Calculated properties

RbOsH$_{2}$Cl$_{8}$ (P$\bar{1}$) / r2SCAN+rVV10 / ⟨q$_{Bader}$⟩(Rb) 0.89 e / ⟨q$_{Bader}$⟩(Os) 1.72 e / ⟨q$_{Bader}$⟩(H) 0.36 e / ⟨q$_{Bader}$⟩(Cl) -0.42 e